Formula; Space group; Theory; Remark; Result
ScPt2Cu; I4/mmm; r2SCAN; -; "electric field gradient Vzz at Sc -2.54 ×10²¹ V/m²; ηQ(Sc) 0.00; absolute value of the nuclear quadrupole coupling constant of scandium 13.5 MHz; highest pure quadrupole resonance frequency of scandium 2.90 MHz; electric field gradient Vzz at Cu -4.77 ×10²¹ V/m²; ηQ(Cu) 0.00"
RaMn(CO3)F2; P63/m; r²SCAN+U shifted to the HSE06 gap; -; "E_onset (direct absorption, α = 1/μm) 6.03 eV; computed absorption edge offset above Eg 0.55 eV; E_onset (direct absorption, α = 10/μm) 7.24 eV; direct-transition absorption coefficient α(589 nm) 0.00 per μm; ideal solar cell efficiency for a 0.5 μm thick absorber with direct absorption only 0.0 %"
RbAgTl2BrCl3; Pm; r2SCAN; doubtful; directionally averaged hole effective mass (harmonic mean) 1.944 m₀
Rb3GaSe3; C2/m; r²SCAN+rVV10 shifted to the HSE06 gap; -; "long-wavelength limit of the optical refractive index n∞ 1.99; optical permittivity ε_opt 3.96; n(589 nm) 2.08; long-wavelength birefringence 0.086; birefringence value (Δn) at λ = 589 nm 0.105; Abbe value 14"
CaZnPbAs2; R3m; rev-vdW-DF2; -; heat of formation -0.6 eV/atom
Pnma SrHfO3 (010)/C2/m AlNbO4 (001) heterojunction; -; r²SCAN+rVV10 with HSE06 band edges; -; "band offset VBM(SrHfO3) − VBM(AlNbO4) 0.533 eV; band offset CBM(SrHfO3) − CBM(AlNbO4) 1.16 eV"
perovskite KCuF3; I4/mcm; r²SCAN+D4; the highest polar mode's; long-wavelength transverse optical (TO) phonon frequency 495 1/cm
SrMgAg2Sn2; P-3m1; r2SCAN; -; "Drude plasma frequency 4.62 eV; root-mean-square Fermi velocity 6.91 ×10⁵ m/s; electrical resistivity times electron MFP 16.9 ×10⁻¹⁶ Ω m²; lowest Drude plasma frequency 4.01 eV; maximum plasma frequency 4.89 eV; resistivity–mean free path product along the best axis 15.3 ×10⁻¹⁶ Ω m²"